Simulation summary

r2SCAN gives Al₃Au₆La (P1) an elastic modulus c24 of -7.5 GPa, an elastic modulus c25 of -9.1 GPa, an elastic modulus c26 of -9.0 GPa, an elastic modulus c34 of 10.4 GPa, an elastic modulus c35 of 1.6 GPa and an elastic modulus c36 of -3.3 GPa.

r2SCAN with HSE06 band edges gives Zr on amorphous HfO2 (remark: a learned potential made the glass; doubtful) a hole injection barrier of 4.371 eV.

r2SCAN+rVV10 shifted to the HSE06 gap predicts that SrTe₄Y₂ (Pnma) has an index of refraction along a at a wavelength of 589 nm of 3.11, a refractive index for 589 nm light polarised parallel to the b-axis of 3.27 and a RI at 589 nm (along c) of 3.21.

r2SCAN predicts that LiNdOSe (P4/nmm) has an ab-plane effective electron mass of 0.34 m_0 and an electron m* (∥ c) of 1.6 m_0.

r2SCAN+U predicts that Ca₂O₆TiW (P2₁/c) has a Bader volume averaged over Ca sites of 11.4 Å3, a Bader volume averaged over Ti sites of 6.8 Å3, a Bader volume averaged over W sites of 10.7 Å3 and a Bader volume averaged over O sites of 12.7 Å3.

Slack's formula on r2SCAN+rVV10's elastic constants gives K₂S₃Te (P2₁/c) a κ_L (Slack, 300 K) of 0.6 W m⁻¹ K⁻¹.

HSE06 predicts that electrons trapped by the film itself in Al₅₀N₅₀ glass (mean of the individual site values) (remark: this method missed its lab check in oxides; a learned potential made the glass) has an E_t − E_V, vertical transition -1 → 0 of 1.89 eV, a vertical transition level (-1 → 0), depth below the conduction band minimum of 1.62 eV, an E_t − E_V, vertical transition -2 → -1 of 1.86 eV and a vertical transition level (-2 → -1), depth below the conduction band minimum of 1.66 eV.

r2SCAN gives ScO (P63/mmc) an elastic modulus c11 of 386 GPa, an elastic modulus c12 of 93.7 GPa, an elastic modulus c13 of 90.6 GPa, an elastic modulus c33 of 397 GPa and an elastic modulus c44 of 110 GPa.